First-principles data

Formula  Symmetry  Method  Remark  Result
zinc-blende AlP  F-43m  PBE  -  unit cell volume 169.1 Å³; number of formula units Z 4
orthorhombic Ba1 In3 Rh1  No. 65  r2SCAN  -  unit cell volume (20 atoms) 520.6 Å³; volume per atom 26.03 Å³
tetragonal Cr1 F6 Zr1  No. 139  r2SCAN+rVV10  -  conventional cell volume (Z = 2) 275.5 Å³
Se3S  Im-3m  r2SCAN+D4  -  unit-cell volume (Z = 2) 165.7 Å³
tetragonal Co1 Ru1 W2  No. 123  r2SCAN-L  -  conventional cell volume (4 atoms) 56.17 Å³
tetragonal Li4 S4 Sn1  No. 121  PET-OMAD-S (machine-learned potential)  -  conventional cell volume (Z = 2) 377.0 Å³
trigonal Au7 Cu2  No. 162  EAM (force field)  -  cell volume (Z = 1) 143.5 Å³; volume per atom 15.94 Å³
tetragonal Cr1 O2  No. 102  PBE  not the ground state  unit cell volume 57.43 Å³; number of formula units Z 2
rhombohedral Ca1 Fe7 Mn1 O24 Sr7  No. 160  r2SCAN+U  -  unit-cell volume (hexagonal axes, Z = 3) 1356 Å³; volume per atom 11.30 Å³
rutile MoO2  -  r2SCAN+U  -  volume of the unit cell 69.36 Å³; number of formula units Z 2
triclinic Cs2 O2 Pb1  No. 2  r2SCAN+rVV10  -  cell volume (Z = 4) 555.0 Å³
orthorhombic C3 Ge10 Si1  No. 44  r2SCAN  -  unit-cell volume 501.9 Å³; number of atoms in the cell 28; volume per atom 17.93 Å³
tetragonal Al4 Cu1 Ga2 La1  No. 123  r2SCAN  -  unit-cell volume (Z = 1) 148.0 Å³
tetragonal Ag3 Cu2 V1  No. 123  r2SCAN  not the ground state; doubtful  unit cell volume 87.87 Å³; number of atoms in the cell 6
HfZrW4O16  C2/m  rev-vdW-DF2  -  unit cell volume 715.5 Å³; number of formula units Z 2; volume per atom 16.26 Å³
cubic KNbO3  -  rVV10  -  volume of the unit cell (5 atoms) 65.80 Å³
monoclinic As1 Co1 Ge1  No. 14  r2SCAN  -  unit-cell volume (12 atoms) 181.0 Å³
NiGaGe  R-3m  r2SCAN  -  cell volume V (hexagonal axes, 18 atoms) 267.5 Å³; volume per atom 14.86 Å³
LaSbTe  P4/nmm  r2SCAN+rVV10  -  unit cell volume 187.2 Å³; number of atoms in the cell 6
Ga15Al16Ge2As31  R3m  r2SCANh  -  unit-cell volume (hexagonal axes) 4368 Å³; number of atoms in the cell 192
Rb2KAu3Bi2  R-3m  PET-OMat-S (machine-learned potential)  -  conventional cell volume (hexagonal axes, Z = 3) 862.3 Å³
CaO  P63/mmc  r2SCAN  -  unit cell volume (Z = 4) 110.2 Å³
orthorhombic Ag1 In1 S3 Ti1  No. 63  r2SCAN+D3(BJ)-ATM  -  volume of the conventional unit cell 510.2 Å³; number of atoms in the cell 24
orthorhombic Hf1 Nb3 Ti2  No. 65  PBEsol  -  volume of the unit cell 213.0 Å³; number of formula units Z 2; volume per atom 17.75 Å³
rhombohedral Al2 As4 B1 In1  No. 160  GFN1-xTB (tight binding)  -  cell volume V (hexagonal axes) 494.6 Å³; number of formula units Z 3
YBiS  P4/nmm  PBEsol  -  unit cell volume 148.3 Å³; number of formula units Z 2
trigonal Cd1 Te6 Zn5  No. 156  PBEsol  -  unit cell volume 347.2 Å³; number of atoms in the cell 12
rhombohedral Cs1 F6 Ta1  No. 148  r2SCAN  -  unit-cell volume (hexagonal axes, 24 atoms) 435.6 Å³
orthorhombic Ag3 Nb1 S2 Te2  No. 35  PBEsol  -  conventional cell volume 418.7 Å³; number of atoms in the cell 16
orthorhombic Si4 Ta1 Zr1  No. 38  SevenNet-0 (machine-learned potential)  -  unit cell volume 191.9 Å³; number of formula units Z 2; volume per atom 15.99 Å³
orthorhombic Ga1 La2 Pd2  No. 71  r2SCAN  -  unit cell volume (10 atoms) 229.6 Å³
tetragonal Ag3 Sc1  No. 129  r2SCAN  -  cell volume V (8 atoms) 151.5 Å³